* Ca2CuPI2 in P63/mmc: r2SCAN+rVV10 heat of formation -1.38 eV atom⁻¹
* Cs2AlBS4 in P2/c: r2SCAN+rVV10 heat of formation -1.26 eV atom⁻¹
* cubic NaK₃I₄ in Pm3̄m, #221: DFT-r2SCAN (remark: doubtful: it includes the strain energy of another functional's geometry) heat of formation -1.74 eV atom⁻¹
* tetragonal ThYP₂ in I4₁/amd, #141: DFT-PBEsol heat of formation -1.63 eV atom⁻¹
* BiHg2BeF7 in P1: DFT-r2SCAN heat of formation -2.34 eV atom⁻¹
* trigonal TlYC₂N₄ in P3̄m1, #164: r2SCAN+rVV10 heat of formation -0.52 eV atom⁻¹
* calcite (CaCO₃): DFT-r2SCAN heat of formation -2.43 eV atom⁻¹; vs experimental value: formation enthalpy -1207.6 kJ/mol (298 K)
* tetragonal WTl₄O₅ in I4, #79: DFT-HSE06 heat of formation -1.24 eV atom⁻¹